Computed values

Calculations on FeNbTa2Zr2 (C2/m) with DFT (r2SCAN) yield a unit-cell edge length a of 8.777 Å, a b of 5.639 Å, a lattice constant c of 5.211 Å, a D_calc of 10.32 g/cm3, a mean nearest-neighbour distance of 2.745 Å and a lattice angle β of the conventional cell of 120.1 °.

Calculations on cobalt on the iron site in Fe2RuBa3O9 (P-3m1) (1 in 4) with DFT (r2SCAN) yield a unit-cell edge length a of 5.627 Å, a lattice constant c of 6.901 Å, a ⟨d_NN⟩ (dopant site, 6-fold coordination) of 2.014 Å and a relative variation of the volume per atom of -0.773 %.

Calculations on ordered AlP0.8Sb0.2 (R3m) with DFT (r2SCAN) yield a unit-cell edge length a of 3.963 Å, a lattice constant c of 48.75 Å, a D_calc of 2.860 g/cm3 and a mean nearest-neighbour distance of 2.392 Å.

With DFT (r2SCAN), we obtain for cadmium on the gallium site in orthorhombic GaLaO3 (Pnma) (1 in 8) a unit-cell edge length a of 5.573 Å, a b of 7.857 Å, a lattice constant c of 5.571 Å, a ⟨d_NN⟩ (dopant site, 6-fold coordination) of 2.165 Å and a relative variation of the volume per atom of 3.146 %.